Simulation summary

Compound & Space group & System & Theory & Result \\
\hline
Sr2Bi2O2Te3 & C2/m & - & r2SCAN+rVV10 shifted to the HSE06 gap & calculated onset above band gap 0.50 eV; onset of direct absorption at 10 per μm 1.90 eV; efficiency of an ideal solar cell 0.5 μm thick by direct absorption 18.9 % \\
SrMg$_2$Bi$_2$ & P-3m1, no. 164 & Bi vacancy defect & r2SCAN+rVV10 with HSE06 band edges & unpaired electrons (charge +1) 0.00; unpaired electrons (charge 0) 1 \\
normal spinel dimagnesium titanate & - & Mg vacancy defect & r2SCAN with HSE06 band edges & zero phonon line (electron capture at charge -1) 4.38 eV; relaxation energy (electron capture at charge -1) 1.05 eV; mean phonon energy (electron capture at charge -1) 74 meV; lower bound on the Huang Rhys factor (electron capture at charge -1) 14.1; classical barrier to nonradiative capture (electron capture at charge -1) 2.64 eV; emission peak if radiative (electron capture at charge -1) 3.33 eV \\
ScInSe3 & Cmc21 & - & HSE06 + spin-orbit coupling & undoped Seebeck coefficient with scattering by density of states (900 K) -78 μV/K \\
CoIr & Pnma, no. 62 & - & r²SCAN & states at the Fermi level 1.09 per eV per atom \\
Na$_2$MgHgF$_6$ & R3, no. 146 & +0.5% uniaxial strain along [1-100] & r²SCAN & volume 13.3 Å³ per atom \\
δ-NbN(100) covered by WC-type zirconium monotelluride (10-11), coincidence cell 2 & - & - & r2SCAN+rVV10 & shortest distance across 2.15 Å \\
Mn4Pd5Ag & Pmmm & - & r²SCAN & states at the Fermi level 0.16 per eV per atom \\
Ba$_7$Ti$_2$Ta$_4$O$_{21}$ & R-3m, no. 166 & - & r²SCAN & hole mass (in the ab plane) 1.9 m_e; hole mass (along c) 23 m_e \\
lanthanum orthovanadate & P4/nbm, no. 125 & p-type carriers & HSE06 + spin-orbit coupling & highest power factor over relaxation time (300 K) 30 ×10¹⁰ W/(m K² s); highest power factor over relaxation time (600 K) 49 ×10¹⁰ W/(m K² s); highest power factor over relaxation time (900 K) 55 ×10¹⁰ W/(m K² s) \\
LiN$_2$HO$_6$ & C2/c, no. 15 & - & r²SCAN & mean electron effective mass 6.50 electron masses \\
Ag$_2$NiAu & P4/mmm, no. 123 & at 6 GPa & TPSS & mean Fermi velocity 4.854 10⁵ m/s \\